r2SCAN meta-GGA gives PbSnSi2Ge4 (I-4, #82) a cell volume of 403.4 Å³ and a number of formula units Z of 2.
r2SCANh predicts that Ba31CaTi7SiN32 (P1) has a cell volume of 1499 Å³, a number of atoms in the cell of 72 and a volume per atom of 20.82 Å³.